Calculations on ZnCr(BO3)2 (R-3) (temperature: 300) with Boltzmann equation in the hybrid HSE06 (remark: without scattering by spins) yield a κl,avg (HSE06, T = 300 K) of 6.9 W/(m K), a HSE06 Boltzmann-transport lattice thermal conductivity κl along the poorest-conducting direction at 300 K of 5.62 W/(m K) and a max/min LTC anisotropy at 300 K (DFT-HSE06 + BTE) of 1.35.
With Boltzmann equation in the hybrid HSE06, we obtain for CaBeO2 (P2_12_12_1) (temperature: 300) a κl,avg (HSE06, T = 300 K) of 4.8 W/(m K), a HSE06 Boltzmann-transport lattice thermal conductivity κl along the poorest-conducting direction at 300 K of 4.53 W/(m K), a max/min LTC anisotropy at 300 K (DFT-HSE06 + BTE) of 1.14, an avg. phonon linewidth/frequency (300 K, BTE, HSE06) of 2.60 % and an off-diagonal share of the lattice thermal conductivity at 300 K in an HSE06 BTE calculation of 14.00 %.
With Boltzmann equation in the hybrid HSE06, we obtain for Zn2GaO2N (P63mc) (temperature: 300) a κl,avg (HSE06, T = 300 K) of 52.8 W/(m K), a HSE06 Boltzmann-transport lattice thermal conductivity κl along the poorest-conducting direction at 300 K of 41.33 W/(m K), a max/min LTC anisotropy at 300 K (DFT-HSE06 + BTE) of 1.41, an avg. phonon linewidth/frequency (300 K, BTE, HSE06) of 0.80 % and an off-diagonal share of the lattice thermal conductivity at 300 K in an HSE06 BTE calculation of 0.00 %.
With Boltzmann equation in the hybrid HSE06, we obtain for ScGa2RhO6 (R-3m) (temperature: 300) a κl,avg (HSE06, T = 300 K) of 25.2 W/(m K), a HSE06 Boltzmann-transport lattice thermal conductivity κl along the poorest-conducting direction at 300 K of 13.85 W/(m K), a max/min LTC anisotropy at 300 K (DFT-HSE06 + BTE) of 2.23, an avg. phonon linewidth/frequency (300 K, BTE, HSE06) of 1.41 % and an off-diagonal share of the lattice thermal conductivity at 300 K in an HSE06 BTE calculation of 1.24 %.